Sc3TaRh12 (P4/mmm) by DFT-r2SCAN -> E_form -0.65 eV atom⁻¹
YCu2ScTe4 (P2/m) by DFT-HSE06 -> E_form -1.05 eV atom⁻¹
Y4RuGe8 (Pmm2, #25) by DFT-r2SCAN -> ρ × λ (worst axis) 72.4 ×10⁻¹⁶ Ω m²
MgZn5SSe5 (Pm) by MACE-MPA-0+D3(BJ) (machine-learned potential) (remark: without LO-TO splitting) -> ω_max(Γ) 336 1/cm
YZnIn2 (P4/mmm, #123) by DFT-r2SCAN -> in-plane ρλ product 16.38 10⁻¹⁶ Ω m², (ρλ)_c 16.62 10⁻¹⁶ Ω m²
LiScPtSi (F-43m, #216) by DFT-r2SCAN -> bulk modulus K 133 GPa
ordered TiGe1.5Si0.5 (C222_1, #20) by DFT-r2SCAN -> ρ × λ (worst axis) 16.3 ×10⁻¹⁶ Ω m²
Cs2Rb4Be2O5 (C2/m, #12) by DFT-r2SCAN -> average Bader volume of Cs 34.1 Å^3, average Bader volume of Rb 24.1 Å^3, average Bader volume of Be 1.8 Å^3, average Bader volume of O 19.1 Å^3
Nb7Zn6 (R-3m, #166) by DFT-r2SCAN -> CIE 1976 lightness 81, CIE a* 0.00, color parameter b* 0.00, chroma C* 0.00
Y4CTe2 (C2/m, #12) by r2SCAN+rVV10 -> elastic constant C11 88.0 GPa, elastic constant C12 38.2 GPa, elastic constant C13 48.6 GPa, elastic constant C22 154 GPa, elastic constant C23 38.9 GPa, elastic constant C33 137 GPa
Sr2CaSnTe4 (P2/m, #10) by r2SCAN with spin–orbit coupling -> spin-orbit-induced spin splitting in the valence band 0.00 meV, valence-band spin-splitting coefficient α 0.00 eV Å, spin splitting ΔCB 0.00 meV, SOC-induced spin-splitting parameter α (conduction band) 0.00 eV Å
B33 HfNi (Cmcm, #63) by DFT-r2SCAN -> vibrational Helmholtz energy A_vib at 50 K 26 meV atom⁻¹, vibrational Helmholtz energy A_vib at 100 K 22 meV atom⁻¹, vibrational Helmholtz energy A_vib at 200 K 1 meV atom⁻¹, vibrational Helmholtz energy A_vib at 298 K -32 meV atom⁻¹, vibrational Helmholtz energy A_vib at 600 K -175 meV atom⁻¹, vibrational Helmholtz energy A_vib at 1000 K -425 meV atom⁻¹
K3B5O8(OH)2 (Fdd2, #43) by DFT-r2SCAN -> mh* along c 4.8 m₀, a-axis hole effective mass 21 m₀
Mg2GaSbN4 (Pmn2_1, #31), lithium incorporated on the magnesium sublattice by r2SCAN with HSE06 band edges (remark: further charges may be stable) -> full width at half maximum of the emission band at 300 K for electron capture at charge 0 0.45 eV
Ti4NbN2 (R-3m, #166) by DFT-r2SCAN -> principal component of the electric field gradient at the niobium site -2.12 ×10²¹ V/m², niobium electric field gradient (EFG) asymmetry parameter 0.00, magnitude of the Nb quadrupole coupling constant 16.4 MHz, max. NQR freq. (Nb) 2.74 MHz, principal component of the electric field gradient at the nitrogen site 0.18 ×10²¹ V/m², nitrogen electric field gradient (EFG) asymmetry parameter 0.00
2H-tungsten disulfide, molybdenum incorporated on the tungsten sublattice next to interstitial hydrogen by DFT-HSE06 -> E_bind for (Mo(W)–H(i))^• from Mo(W)^× + H(i)^• (energy cost of separating the pair) 0.00 eV, E_bind for (Mo(W)–H(i))^× from Mo(W)^× + H(i)^× (energy cost of separating the pair) 0.24 eV, E_bind for (Mo(W)–H(i))′ from Mo(W)^× + H(i)′ (energy cost of separating the pair) 0.27 eV
TmFe4Al8 (I4/mmm, #139) by DFT-r2SCAN (remark: 4f moments left out) -> total magnetic moment per atom 0.52 μB/atom
Ag2ZnBr2Cl2 (Pmn2_1, #31) by r2SCAN+rVV10 shifted to the HSE06 gap -> long-wavelength limit of the optical refractive index n∞ 1.91, ion-clamped dielectric constant 3.65, real part of the complex refractive index at 589 nm 1.96, birefringence in the long-wavelength limit 0.023, birefringence Δn at 589 nm 0.028, Abbe number 26
titanium disulfide (TiS2) (P6_3mc, #186) by HSE06 with spin–orbit coupling -> ni at 600 K 2.2e+17 cm⁻³, ni at 900 K 3.9e+18 cm⁻³
Ba3Er4O9 (R32) by DFT-r2SCAN (remark: 4f levels left out) -> formation energy relative to the convex hull 11 meV atom⁻¹, density 7.68 g cm⁻³
BaEuZr2O6 (P4/mmm, #123) by DFT-r2SCAN -> formation energy relative to the convex hull 40 meV atom⁻¹, crystal binding energy relative to isolated atoms 6.81 eV atom⁻¹, density 6.49 g cm⁻³
PuO2Cl2 (Pnma, #62) by r2SCAN shifted to the HSE06 gap -> real part of the refractive index for E ∥ a at 589 nm 2.10, b-axis refractive index at 589 nm 2.53, refractive index at 589 nm for light polarized along c 2.14
Ni4GaB (Immm, #71) by DFT-r2SCAN -> DOS at the Fermi level 0.58 per eV per atom
TiTa2Nb2 (C2/m, #12) by DFT-r2SCAN -> reflectivity for light of wavelength 450 nm 49 %, reflectivity for light of wavelength 550 nm 46 %, reflectivity for light of wavelength 633 nm 56 %, reflectivity for light of wavelength 650 nm 59 %